With HSE06, we obtain for RbAgSe in #194 a computed direct band gap of 1.13 eV and a computed energy gap including spin-orbit interaction of 1.10 eV.

Calculations on ZnFeSn2O6 in #1 with r2SCAN+U and HSE06 (remark: signs depend on the cell's orientation) yield a piezo coefficient d21 of -0.6 pC/N, a piezo coefficient d22 of 0.9 pC/N, a piezo coefficient d23 of -0.2 pC/N, a piezo coefficient d24 of -19.0 pC/N, a piezo coefficient d25 of -9.1 pC/N and a piezo coefficient d26 of -3.8 pC/N.

With r2SCAN+rVV10, we obtain for SrCaGe(001) on top of rhombohedral alumina(0001) a work of separation W_sep of 2.03 J/m2, a closest atomic contact across the interface of 2.35 Å and an interface dipole potential step ΔV of 1.25 eV.

Calculations on non-crystalline Si0.45Al0.3B0.25O1.276N0.299 with r2SCAN+rVV10 (remark: a learned potential made the glass) yield a ρ of 2.515 g cm⁻³, an elastic modulus of 97.867 GPa, a mean coordination of the cations of 3.829, a mean bond length ⟨d⟩ of 1.654 Å and a formation energy of -2.511 eV/atom.